Simulation summary

compound & symmetry & case & theory & result & measured \\
\hline
TaNiBa2O6 & No. 166 & - & r2SCAN & crystallographic density Dx 7.29 g/cm³; formation energy with respect to competing phases 30 meV/atom; cohesive energy per atom 6.12 eV/atom & - \\
zinc-blende ZnS & - & +3% biaxial strain in the (001) plane & GW (G0W0@PBE) & calculated electronic band gap 3.11 eV & unstrained ZnS (sphalerite, F-43m): band gap 3.6 eV \\